Crystal, Symmetry, Case, Functional, Remark, Result
TiNb₂Mn₃, "P4/mmm, tetragonal", -, optB88-vdW, doubtful: it includes the strain energy of another functional's geometry, formation enthalpy -0.23 eV/atom
GaSI, Pca21, -, r²SCAN+rVV10, -, EFG tensor eigenvalue Vzz for Ga -4.23 ×10²¹ V/m²; gallium electric field gradient (EFG) asymmetry parameter 0.03; magnitude of the Ga quadrupole coupling constant 17.5 MHz; highest ν_NQR(Ga) 8.74 MHz; EFG tensor eigenvalue Vzz for S -10.3 ×10²¹ V/m²; sulfur electric field gradient (EFG) asymmetry parameter 0.15
Ta₂Ni₉Zn, "P4/mmm, tetragonal", -, r²SCAN, -, interband ε2 at 0.5 eV 7.5; interband ε2 at 0.75 eV 24; interband ε2 at 1 eV 47; interband ε2 at 1.25 eV 63; interband ε2 at 1.5 eV 54; interband ε2 at 2 eV 36
Y₂NBr₂Cl, "C2/m, monoclinic", -, r²SCAN+rVV10, -, electron m* (∥ b) 0.83 m_0; me* at 16° from a 1.3 m_0; electron m* at 16° relative to the a–b plane normal 3.0 m_0
RbInSe2, I-42d, -, r²SCAN, -, net magnetic moment μ 0.00 Bohr magnetons per atom
Cu₂CdGeTeS₃, "Cm, monoclinic", -, r²SCAN, -, volume 21.8 Å³/atom
La6SnP2Te3, C2/m, -, r²SCAN+rVV10, -, Te 5p projected DOS at the Fermi level (states/eV per Te atom) 0.077
Y3Ag3HfTe8, R-3m, -, r²SCAN+rVV10, -, Pugh's ductility index (B/G) 2.88; compressional wave velocity 3.25 km s⁻¹; transverse acoustic velocity 1.58 km s⁻¹; mean sound speed 1.78 km s⁻¹; characteristic Debye temperature Θ 170 K; minimal lattice thermal conductivity (k_min) 0.37 W/mK
amorphous C43B38Si19 at 2.527 g/cm³, -, -, r²SCAN+rVV10, a learned potential made the glass, amorphous limit of thermal conductivity (Cahill–Pohl) at room temperature 1.7 W/mK; Cahill–Pohl κ_min in the high-temperature limit 3.1 W/mK; longitudinal acoustic (LA) sound velocity vLA 11.4 km s⁻¹; transverse acoustic velocity 6.85 km s⁻¹
BaMg(CO3)2, R-3m, holes, r²SCAN with spin–orbit coupling, -, 300 K Seebeck coefficient when doped to 1e+18 carriers per cubic centimeter 605 μV K⁻¹; 300 K Seebeck coefficient when doped to 1e+19 carriers per cubic centimeter 407 μV K⁻¹; 300 K Seebeck coefficient when doped to 1e+20 carriers per cubic centimeter 217 μV K⁻¹; 300 K Seebeck coefficient when doped to 1e+21 carriers per cubic centimeter 66 μV K⁻¹
Zr₄RuPd, "Cmmm, orthorhombic", -, r²SCAN, -, EFG tensor eigenvalue Vzz for Ru -5.34 ×10²¹ V/m²; ruthenium electric field gradient (EFG) asymmetry parameter 0.06; magnitude of the Ru quadrupole coupling constant 59.4 MHz; highest ν_NQR(Ru) 17.8 MHz; EFG tensor eigenvalue Vzz for Pd -2.62 ×10²¹ V/m²; palladium electric field gradient (EFG) asymmetry parameter 0.02
Ag₃Sn(001)/magnesium oxide (100) junction, -, -, r²SCAN+rVV10, -, shortest interfacial contact distance 2.48 Å; interfacial dipole energy 1.30 eV
DyMnGa, P-62m, -, r²SCAN, -, stiffness coefficient c11 132 GPa; stiffness coefficient c12 37.2 GPa; stiffness coefficient c13 52.9 GPa; stiffness coefficient c33 127 GPa; stiffness coefficient c44 72.9 GPa
Bi6TeO12, R-3, "N on O's site, site 18f at 0.04 0.17 0.88, in the growth that favours it most", r²SCAN+rVV10 with HSE06 band edges, -, formation energy E_f of the defect with charge +1 for a Fermi level at the top of the valence band 2.99 eV; formation energy E_f of the defect with charge 0 for a Fermi level at the top of the valence band 3.73 eV; formation energy E_f of the defect with charge -1 for a Fermi level at the top of the valence band 4.92 eV
Au₂SiO₃, "C2/c, monoclinic", (10-1)-oriented surface, r²SCAN, -, γ_surf 0.80 J/m^2
Zr₂AsN, "P6₃/mmc, hexagonal", -, r²SCAN, -, unscreened Drude plasma energy 3.07 eV; smallest eigenvalue of the unscreened plasma frequency tensor 2.64 eV; energy of the lowest-lying plasmon 19.21 eV; solar energy absorption of an opaque layer 44 %; visible light transmittance of a 10 nm film 28 %; hyperbolic window width 0.00 eV